r2SCAN+rVV10 predicts that Tl<sub>2</sub>TeO<sub>2</sub>F<sub>4</sub> [C2/m] has an electron DOS effective mass of 1.2 m₀, a N<sub>C</sub> (300 K) of 3.1e+19 cm^-3, an energy separation between the two lowest conduction bands of 2.20 eV, a hole effective mass of 2.1 m₀, a m<sub>dh</sub>* of 4.9 m₀ and a N<sub>v</sub> at 300 K of 2.7e+20 cm^-3.
r2SCAN predicts that Ca<sub>2</sub>OsO<sub>6</sub> [P4<sub>2</sub>/mnm] has an electron DOS effective mass of 1.7 m₀, a N<sub>C</sub> (300 K) of 5.5e+19 cm^-3, an energy separation between the two lowest conduction bands of 0.15 eV, a hole effective mass of 3.1 m₀, a m<sub>dh</sub>* of 3.1 m₀ and a N<sub>v</sub> at 300 K of 1.3e+20 cm^-3.
r2SCAN gives TlP<sub>3</sub>O<sub>9</sub> [Cc] an electron DOS effective mass of 1.0 m₀, a N<sub>C</sub> (300 K) of 2.5e+19 cm^-3, an energy separation between the two lowest conduction bands of 0.53 eV, a hole effective mass of 5.5 m₀, a m<sub>dh</sub>* of 8.0 m₀ and a N<sub>v</sub> at 300 K of 5.7e+20 cm^-3.
r2SCAN+rVV10 gives RbLiNpSe3 [Cmcm] an electron DOS effective mass of 5.3 m₀, a N<sub>C</sub> (300 K) of 3.1e+20 cm^-3, a separation between the lowest conduction band and the next one of the same spin of 0.04 eV, a hole effective mass of 2.5 m₀, a m<sub>dh</sub>* of 3.1 m₀ and a N<sub>v</sub> at 300 K of 1.4e+20 cm^-3.